When Nb2Co3Ga (P63/mmc) is calculated with r²SCAN, the total spin moment per formula unit is 6.43 μB.

We ran PBEsol on Mn5Fe2Co3 (P4/mmm) (remark: another spin order may be lower) and found that its total spin moment per formula unit is 17.82 μB.